Calculated properties

According to r2SCAN with HSE06 band edges, largely disordered Mg3Ru on amorphous ZrO2 with 4.5 O/nm² between them (remark: a learned potential made the glass; doubtful) has a hole barrier of 4.291 eV.